With r2SCAN + spin-orbit coupling, we obtain for NaZn4As3 (R-3m) (remark: The undoped crystal's own electrons and holes change the coefficient by 10 μV/K or more up to 10¹⁹ per cm³ at 600 K and up to 10²⁰ at 900 K, and the second set's often at heavier doping and lower temperature too. Those values, of which some even have their sign reversed, hang on the gap, and on giving electrons and holes the same relaxation time. r2SCAN usually makes a gap too narrow. HSE06 gives these bands a gap of 0.66 eV) a undoped Seebeck coefficient (300 K) of -176 μV/K, a undoped Seebeck coefficient (600 K) of -199 μV/K and a undoped Seebeck coefficient (900 K) of -179 μV/K.

Calculations on KVSbI<sub>6</sub> (P312) with hybrid DFT (HSE06) yield a computed band gap of 2.66 eV.